Simulation summary

Within r2SCAN+rVV10, a-Zn-Ge-W-O (cation ratio Zn:Ge:W = 65:25:10) (remark: a learned potential made the glass) is found to have a harmonic specific heat at 500 K of 0.532 J g⁻¹ K⁻¹ and a harmonic specific heat at 600 K of 0.550 J g⁻¹ K⁻¹.
amorphous Nb27Te73 oxide was studied in r2SCAN+rVV10 (remark: a learned potential made the glass), where its harmonic specific heat at 500 K equals 0.460 J g⁻¹ K⁻¹ and its harmonic specific heat at 600 K equals 0.474 J g⁻¹ K⁻¹.
Within r2SCAN+rVV10, amorphous Ge50Si8Se42 (remark: a learned potential made the glass) is found to have a harmonic specific heat at 500 K of 0.339 J g⁻¹ K⁻¹ and a harmonic specific heat at 600 K of 0.342 J g⁻¹ K⁻¹.
amorphous gallium-tellurium-selenium (13 at.% Ga, 32 at.% Te and 55 at.% Se) was studied in r2SCAN+rVV10 (remark: a learned potential made the glass), where its harmonic specific heat at 500 K equals 0.264 J g⁻¹ K⁻¹ and its harmonic specific heat at 600 K equals 0.265 J g⁻¹ K⁻¹.
amorphous Si36H35C29 at 2.078 g/cm³ was studied in r2SCAN+rVV10 (remark: a learned potential made the glass), where its harmonic specific heat at 500 K equals 1.24 J g⁻¹ K⁻¹ and its harmonic specific heat at 600 K equals 1.34 J g⁻¹ K⁻¹.
amorphous Zr55Si36Ta9 oxide was studied in r2SCAN+rVV10 (remark: a learned potential made the glass), where its harmonic specific heat at 100 K equals 0.187 J g⁻¹ K⁻¹, its harmonic specific heat at 150 K equals 0.289 J g⁻¹ K⁻¹, its harmonic specific heat at 200 K equals 0.370 J g⁻¹ K⁻¹, its harmonic specific heat at 250 K equals 0.434 J g⁻¹ K⁻¹, its harmonic specific heat at 300 K equals 0.483 J g⁻¹ K⁻¹ and its harmonic specific heat at 400 K equals 0.550 J g⁻¹ K⁻¹.
amorphous Sn74In15Zn11 oxide was studied in r2SCAN+rVV10 (remark: a learned potential made the glass), where its harmonic specific heat at 500 K equals 0.445 J g⁻¹ K⁻¹ and its harmonic specific heat at 600 K equals 0.460 J g⁻¹ K⁻¹.
a-Hf-Al-La-Si-O (cation ratio Hf:Al:La:Si = 46:44:5:5) was studied in r2SCAN+rVV10 (remark: a learned potential made the glass), where its harmonic specific heat at 500 K equals 0.456 J g⁻¹ K⁻¹ and its harmonic specific heat at 600 K equals 0.475 J g⁻¹ K⁻¹.
Within r2SCAN+rVV10, a-SiC0.37 (mass density 2.321 g cm⁻³) (remark: a learned potential made the glass) is found to have a harmonic specific heat at 100 K of 0.245 J g⁻¹ K⁻¹, a harmonic specific heat at 150 K of 0.421 J g⁻¹ K⁻¹, a harmonic specific heat at 200 K of 0.562 J g⁻¹ K⁻¹, a harmonic specific heat at 250 K of 0.669 J g⁻¹ K⁻¹, a harmonic specific heat at 300 K of 0.749 J g⁻¹ K⁻¹ and a harmonic specific heat at 400 K of 0.853 J g⁻¹ K⁻¹.
amorphous Ge49Sb12Se39 was studied in r2SCAN+rVV10 (remark: a learned potential made the glass), where its harmonic specific heat at 100 K equals 0.215 J g⁻¹ K⁻¹, its harmonic specific heat at 150 K equals 0.257 J g⁻¹ K⁻¹, its harmonic specific heat at 200 K equals 0.277 J g⁻¹ K⁻¹, its harmonic specific heat at 250 K equals 0.287 J g⁻¹ K⁻¹, its harmonic specific heat at 300 K equals 0.293 J g⁻¹ K⁻¹ and its harmonic specific heat at 400 K equals 0.299 J g⁻¹ K⁻¹.
a-IZO (Zn:In = 63:37) was studied in r2SCAN+rVV10 (remark: a learned potential made the glass), where its harmonic specific heat at 500 K equals 0.488 J g⁻¹ K⁻¹ and its harmonic specific heat at 600 K equals 0.500 J g⁻¹ K⁻¹.